Calculated properties

Crystal, Space group, Theory, Unit cell volume (16 atoms) [Å³], Volume per atom [Å³]
Mg4Nb4Fe3RuNi4, P-43m, DFT-PBEsol, 218.8, 13.68